## rhombohedral LaSrAsTe [R3m], CB electrons
r2SCAN + spin-orbit coupling results
remark: The undoped crystal's own electrons and holes change the coefficient by 10 μV/K or more up to 10¹⁸ per cm³ at 900 K, and the second set's often at heavier doping and lower temperature too. Those values hang on the gap, and on giving electrons and holes the same relaxation time. r2SCAN usually makes a gap too narrow. HSE06 gives these bands a gap of 1.12 eV
thermoelectric power (TEP) at 900 K with doping of 1e+18 per cubic centimetre: -602 μV/K
thermoelectric power (TEP) at 900 K with doping of 1e+19 per cubic centimetre: -443 μV/K
thermoelectric power (TEP) at 900 K with doping of 1e+20 per cubic centimetre: -250 μV/K
thermoelectric power (TEP) at 900 K with doping of 1e+21 per cubic centimetre: -91 μV/K

## Sr3Au2Bi2 [C2/m]
r2SCAN+rVV10 results
avg. Im ε$_{inter}$ for λ from 800 to 2500 nm: 9.3

## 19H-SiC
r2SCAN results
E$_{hull}$: 0.0 meV atom⁻¹
cohesion energy: 6.44 eV atom⁻¹
crystallographic density D$_x$: 3.22 g cm⁻³
expt.: SiC (6H, P63mc): density 3.211 g/cm³ (300 K); SiC (phase not stated): cohesive energy 1230 kJ/mol (enthalpy of atomization)

## hexagonal AgYO$_2$ [P6$_3$/mmc], at 300 K
r2SCAN results
κ$_L$: 19 W m-1 K-1
phonon thermal conductivity of the isotopically pure crystal: 19 W m-1 K-1
lattice contribution to the thermal conductivity with 100 nm grains: 10 W m-1 K-1
thermal diffusivity of the lattice: 9.2 mm²/s
isochoric heat capacity Cv: 2.09 MJ/(m³ K)
heat-capacity-weighted anharmonic phonon linewidth as a percentage of frequency: 1.5

## SrCu2GeSe4 [Pmn21]
r2SCAN+rVV10 results
formation energy from the elements: -0.74 eV atom⁻¹

## tetragonal ZrOTe [P4/nmm]
r2SCAN+rVV10 results
maximum phonon frequency: 605 cm-1
highest zone-center longitudinal optical phonon frequency: 604 cm-1
mean phonon frequency: 245 cm-1
Debye temp. (from avg. phonon frequency): 470 K
widest phononic band gap: 21 cm-1
zero-point energy: 45.6 meV atom⁻¹

## monoclinic Bi$_4$CaO$_9$ [P2/c], O vacancy, site 2f at 0.5 0.43 0.25, in equilibrium with the phases into which the crystal would decompose
r2SCAN with HSE06 band edges results
remark: further charges may be stable; From another starting structure this defect rearranged the whole cell, so a lower form exists, its energies are upper limits, and its levels may be wrong
charge-state +2 formation energy (E$_F$ at the VB maximum): -1.57 eV
charge-state 0 formation energy (E$_F$ at the VB maximum): 0.99 eV
charge-state -1 formation energy (E$_F$ at the VB maximum): 2.54 eV
charge-state -2 formation energy (E$_F$ at the VB maximum): 4.48 eV

## Cu2CdGeTeSe3 [Cm]
r2SCAN+rVV10 results
remark: may be too low, without LO-TO splitting
maximum phonon frequency: 268 cm-1

## Pt3Cu2 [R-3m]
PBEsol results
near-Fermi-level density of states (DOS, window half-width ≈ 0.2 eV): 0.886 states/eV per atom
shear modulus (VRH average): 80.07 GPa
Young's modulus (Voigt–Reuss–Hill average): 216.0 GPa
C$_{11}$: 409.1 GPa
C$_{12}$: 177.4 GPa
C$_{13}$: 157.5 GPa

## rhombohedral MgCdSSe [R3m], +0.75% biaxial strain in the (0001) plane
r2SCAN results
lowest zone-centre optic mode frequency (negative when imaginary): 31.59 cm-1
ε$_∞$ (isotropic average): 4.920
n$_{avg}$ (long-wavelength limit, mean over directions): 2.218

## InNiF6 [R-3]
PET-OMat-S (machine-learned potential) results
C$_{44}$: 42.65 GPa
polycrystalline Poisson's ratio ν (Hill average): 0.191
longitudinal wave speed c$_L$ in a polycrystal: 3.980 km/s
transverse wave speed c$_T$ in a polycrystalline solid: 2.460 km/s
Debye temperature Θ$_D$ from the average sound velocity: 338.2 K

## orthorhombic ReDyB$_4$ [Pbam]
r2SCAN results
imaginary part of the dielectric constant due to interband transitions at 0.5 eV: 56
imaginary part of the dielectric constant due to interband transitions at 0.75 eV: 21
imaginary part of the dielectric constant due to interband transitions at 1 eV: 11
imaginary part of the dielectric constant due to interband transitions at 1.25 eV: 16
imaginary part of the dielectric constant due to interband transitions at 1.5 eV: 17
imaginary part of the dielectric constant due to interband transitions at 2 eV: 15

## orthorhombic Y$_2$SSe$_2$ [Immm]
MVS results
CBM effective mass: 0.47 m0

## cubic IrMn$_4$Nb [F-43m]
r2SCAN results
σ$_{abs}$/V for a small spherical nanoparticle in water at λ = 400–700 nm: 10 μm²/μm³
σ$_{abs}$/V for a small spherical nanoparticle in water at λ = 700–1350 nm: 2.8 μm²/μm³

## orthorhombic Ba$_3$BAsS$_7$ [Pnma]
r2SCAN+rVV10 results
one-dimensional rms displacement of Ba atoms at 0 K: 0.043 Å
one-dimensional rms displacement of B atoms at 0 K: 0.062 Å
one-dimensional rms displacement of As atoms at 0 K: 0.041 Å
one-dimensional rms displacement of S atoms at 0 K: 0.060 Å

## orthorhombic CoSiO$_3$ [Pbca]
r2SCAN+U results
Pugh's ratio B/G: 1.65
longitudinal wave speed c$_L$: 6.70 km/s
v$_t$: 3.87 km/s
mean sound speed: 4.30 km/s
Debye characteristic temperature: 582 K
minimum lattice thermal conductivity κ$_{min}$: 1.7 W m-1 K-1

## γ-AlH$_3$
r2SCAN results
Pugh's ratio B/G: 1.46
longitudinal wave speed c$_L$: 8.28 km/s
v$_t$: 4.96 km/s
mean sound speed: 5.48 km/s
Debye characteristic temperature: 772 K
minimum lattice thermal conductivity κ$_{min}$: 2.3 W m-1 K-1

## rhombohedral Sn$_2$SrAs$_2$ [R-3m], (01-15) face, outermost layer SnAs, subsurface Sr
r2SCAN+rVV10 results
surface relaxation Δz of the outer As atoms (relative to the slab center, outward positive): -0.02 Å
surface relaxation Δz of the outer Sn atoms (relative to the slab center, outward positive): -0.34 Å

## rhombohedral TaNb$_2$TiC$_3$ [R3m]
HSE06 results
calculated E$_g$: 0.00 eV

## orthorhombic Ni$_2$CoFe$_4$ [Fmm2], +1% biaxial strain in the (001) plane
PBEsol results
magnetic moment per atom: 1.84 μB/atom

## hexagonal ZnRbAs [P-6m2]
MACE-MPA-0 (machine-learned potential) results
lowest zone-centre optic mode frequency (negative when imaginary): 61.03 cm-1

## Ca3GeN3 [R-3], (01-12) surface
r2SCAN results
surface energy per unit area: 1.02 J m⁻²

## hexagonal K$_2$Cs$_4$SbAs [P-6m2]
r2SCAN+rVV10 results
volume per atom: 46.1 A^3/atom

## orthorhombic Na$_2$CuO$_4$H$_4$ [Pna2$_1$]
r2SCAN results
saturation magnetization: 0.12 T